DFT results

r²SCAN+rVV10 run on Zr5RuSb2 in I4/mcm finished: formation energy = -0.7 eV per atom
r²SCAN run on LuNa3Sb2F12 in P3 finished: formation energy = -3.1 eV per atom
PET-MAD-S 1.6+D3(BJ) (machine-learned potential) run on GePbC2 in P-4m2 finished: formation energy = 1.0 eV per atom
r²SCAN run on K3TeF in Pm-3m finished: formation energy = -1.9 eV per atom
HSEsol run on chalcopyrite AlAgSe2 in I-42d finished: formation energy = -0.8 eV per atom
r²SCAN+U run on W2FeLi2O8 in P-1 finished: formation energy = -2.2 eV per atom
PBE run on A15 IrNb3 finished: formation energy = -0.4 eV per atom
r²SCAN+rVV10 run on In3Rh2Ti3 in P-62m finished: formation energy = -0.6 eV per atom
r²SCAN run on Os2ReLi in Fm-3m finished: formation energy = 0.1 eV per atom
HSE06 run on In5As3S3 in Pmm2 finished: formation energy = -0.5 eV per atom
r²SCAN+U run on In4FeCdO8 in F-43m finished: formation energy = -1.8 eV per atom
r²SCAN+rVV10 run on BaPbF6 in R-3 finished: formation energy = -3.0 eV per atom
r²SCAN run on GdSr2TlTe4 in I4/mmm finished: formation energy = -1.6 eV per atom
MACE-MPA-0 (machine-learned potential) run on In2GaSb3 in Imm2 finished: formation energy = -0.1 eV per atom
r²SCAN run on Hf3B2N2 in R3m finished: formation energy = -1.5 eV per atom
PBE run on AgLa2MnO6 in P21/c finished: formation energy = -2.3 eV per atom